First-principles data

| compound | space group | method | result |
|---|---|---|---|
| orthorhombic Eu4MgC3P2 | Pnma | r2SCAN meta-GGA | unit cell volume 785.6 Å³; number of formula units Z 4 |
| orthorhombic HfZrSe4 | Pmmn | DFT (PBE) | unit cell volume 288.8 Å³; number of formula units Z 2; volume per atom 24.07 Å³ |
| rhombohedral Li3BiO3 | R-3 | HSEsol | unit cell volume (hexagonal axes) 547.7 Å³; number of atoms in the cell 42 |
| Ti5Mn4Au | P4/mmm | r2SCAN meta-GGA | unit cell volume 142.4 Å³; number of atoms in the cell 10; volume per atom 14.24 Å³ |
| monoclinic K3Cu2InF9 | C2/m | r²SCAN+U | unit cell volume (30 atoms) 434.7 Å³ |
| pyrite-type ZnO2 | - | r2SCAN meta-GGA | unit cell volume 115.7 Å³; number of atoms in the cell 12 |
| orthorhombic Co2P | - | r2SCAN meta-GGA | unit cell volume (Z = 4) 127.6 Å³ |
| L12 TaIr3 | Pm-3m | TM | unit cell volume 58.82 Å³; number of formula units Z 1 |